With r²SCAN, we obtain for Sc4HfZn5 (P4/mmm, #123) a mean interband ε2 from 800 to 2500 nm of 14.
Calculations on ZrIn2Ga (I4/mmm) with HSE06 yield a lowest optical phonon at the zone centre (negative if imaginary) of 88.47 cm⁻¹.